At the DFT-HSE06 level, monoclinic Fe8Si3O16 (#6) shows a unit cell volume of 275.4 Å³ and a number of formula units Z of 1.
According to DFT-PBE, hexagonal Cd2Cl3Br (#187) has a unit cell volume of 191.1 Å³ and a number of formula units Z of 1.
According to DFT-r2SCAN, trigonal Ti3Ta2C4 (#164) has a unit cell volume of 102.4 Å³, a number of formula units Z of 1 and a volume per atom of 11.38 Å³.
At the DFT-r2SCAN level, monoclinic La4N2Te3 (#12) shows a unit cell volume of 527.2 Å³, a number of atoms in the cell of 18 and a volume per atom of 29.29 Å³.
According to DFT-r2SCAN, cubic Ta6Pd16Si7 (#225) has a unit cell volume of 1712 Å³, a number of atoms in the cell of 116 and a volume per atom of 14.76 Å³.
According to r²SCAN+U, monoclinic BaZnFeF7 (#14) has a unit cell volume of 528.0 Å³ and a number of atoms in the cell of 40.
At the DFT-r2SCAN level, orthorhombic V3RuRh2 (#65) shows a unit cell volume (24 atoms) of 325.7 Å³ and a volume per atom of 13.57 Å³.
At the EAM (force field) level, hexagonal WAl5 (#182) shows a unit cell volume (Z = 2) of 202.7 Å³ and a volume per atom of 16.89 Å³.
At the DFT-r2SCAN level, tetragonal Bi2PoO2 (#139) shows a unit cell volume of 211.1 Å³ and a number of formula units Z of 2.
At the PBE+D3(BJ) level, trigonal W2SSe3 (#156) shows a unit cell volume of 115.3 Å³ and a number of formula units Z of 1.
According to PET-OMat-S (machine-learned potential), orthorhombic MgCdZn2O4 (#65) has a unit cell volume of 175.0 Å³, a number of formula units Z of 2 and a volume per atom of 10.94 Å³.
At the DFT-r2SCAN level, rhombohedral MgThN2 (#166) shows a unit cell volume (hexagonal axes) of 177.1 Å³ and a number of formula units Z of 3.